{"compound": "AlSiP", "space_group": "#160", "method": "r2SCAN", "frequency of the lowest Γ-point optical mode (negative values denote imaginary frequencies) [1/cm]": 98.83, "mean linear expansion coefficient α at 300 K [10⁻⁶/K]": 3.406, "mode-averaged Grüneisen parameter at T = 300 K": 0.566, "C_p at 300 K [J/(mol K)]": 60.93, "entropy at 298.15 K [J/(mol K)]": 58.50}